DFT results

PaBC (space group Cmcm, no. 63), dilute-limit Cu incorporation by DFT (r2SCAN) => enthalpy of dissolution per Cu atom 1.32 eV, E_sol(Cu) at the solubility limit 1.32 eV, change in supercell volume due to one Cu atom 8.2 Å^3, heat of solution at saturation minus that from the element 0.00 eV